Calculated properties

With DFT (r2SCAN), we obtain for the silver nickel chromium sulfide Ag<sub>2</sub>NiCr<sub>2</sub>S<sub>6</sub> in #12 a volume of the conventional unit cell (Z = 2) of 430.1 Å³. With hybrid DFT (HSE06), we obtain for K<sub>2</sub>B<sub>2</sub>S<sub>5</sub> in #62 a volume of the conventional unit cell (Z = 4) of 971.6 Å³ and a volume per atom of 26.99 Å³. With DFT (PBEsol), we obtain for Ca2Rh2Mg in Immm a volume of the conventional unit cell of 208.1 Å³, a number of atoms in the cell of 10 and a volume per atom of 20.81 Å³. Calculations on intermetallic Fe<sub>2</sub>PtNi in #25 with DFT (PBEsol) yield a volume of the conventional unit cell (4 atoms) of 48.70 Å³. With SevenNet-l3i5 (machine-learned potential), we obtain for HfZrSi2O8 in Pm a volume of the conventional unit cell of 131.8 Å³, a number of formula units Z of 1 and a volume per atom of 10.98 Å³. With r2SCAN+rVV10, we obtain for Ca<sub>11</sub>Te<sub>9</sub>Cl<sub>4</sub> in #166 a volume of the conventional unit cell (hexagonal axes) of 2177 Å³, a number of atoms in the cell of 72 and a volume per atom of 30.24 Å³. With B3LYP, we obtain for the gold cadmium gallium telluride AuCdGaTe<sub>3</sub> in #1 a volume of the conventional unit cell of 203.1 Å³ and a number of formula units Z of 1. With r2SCAN+rVV10, we obtain for PtSbTe in #61 a volume of the conventional unit cell (Z = 8) of 580.6 Å³. Calculations on LaCO in #12 with AM05 yield a volume of the conventional unit cell (Z = 4) of 203.5 Å³ and a volume per atom of 16.95 Å³. Calculations on Mg<sub>2</sub>Zn<sub>2</sub>S<sub>3</sub>Se in #25 with DFT (PBEsol) yield a volume of the conventional unit cell (8 atoms) of 173.1 Å³. Calculations on CeGd2Pt2 in R-3 with DFT (r2SCAN) yield a volume of the conventional unit cell (hexagonal axes, Z = 9) of 1136 Å³ and a volume per atom of 25.25 Å³. Calculations on intermetallic Rh<sub>3</sub>Pt<sub>6</sub>Zn<sub>2</sub>Cd in #12 with BLYP yield a volume of the conventional unit cell (24 atoms) of 387.6 Å³. Calculations on the beryllium copper silver chloride BeCuAgCl<sub>4</sub> in #82 with M06-SX yield a volume of the conventional unit cell of 315.6 Å³ and a number of atoms in the cell of 14. Calculations on cubic BaPtAs with PET-OMat-S (machine-learned potential) yield a volume of the conventional unit cell of 318.8 Å³ and a number of formula units Z of 4. With DFT (PBEsol), we obtain for NaCl-type zirconium monosulfide a volume of the conventional unit cell of 137.5 Å³, a number of atoms in the cell of 8 and a volume per atom of 17.18 Å³. Calculations on Co2Pt in Cm with BEEF-vdW yield a volume of the conventional unit cell of 154.9 Å³, a number of atoms in the cell of 12 and a volume per atom of 12.91 Å³.